Simulation summary

PET-OMAD-S (machine-learned potential) run on Y6Cu6InGe2 (C2/m) finished: unit-cell volume (30 atoms) = 582.0 Å³